Computed values

DFT-r2SCAN predicts that tetragonal HfRu2Y (P4/mmm) has a CIE L* of 74, a CIE a* of 1, a colour coordinate b* of 8 and a C* of 8.
DFT-r2SCAN gives monoclinic CaGeO5Pd (C2/c) (remark: elastically unstable) an elastic tensor component C46 of 47.5 GPa.
DFT-r2SCAN predicts that monoclinic Au3Ba8Rh2 (C2/m) has a net magnetic moment μ of 0.03 μ_B/atom.
r2SCAN+U gives the triclinic CrF6Si(010) surface (P-1) (top layer F, then 2 F, from the bulk band edges) an E_vac − E_CBM of 4.23 eV.
DFT-r2SCAN predicts that hexagonal Gd3LiS7Si (P63) has a formation energy relative to the convex hull of 0.0 meV per atom, an E_coh per atom of 5.15 eV/atom and a mass per unit volume of 4.96 g cm⁻³.
DFT-r2SCAN gives V8Ge (I4/mmm) an atomic volume of 13.4 Å³/atom.
r2SCAN with HSE06 band edges gives an interstitial Li atom in triclinic O9P2Ti2 (P-1) (remark: further charges may be stable) a charge-state transition level (+1/0) referenced to the VBM of 3.49 eV and a charge-state transition level (+1/0) under the CBM of 1.31 eV.
r2SCANh gives trigonal Cd4S5Se3Zn4 (P3m1) a calculated smallest valence-to-conduction band gap at the same k-point of 1.667 eV.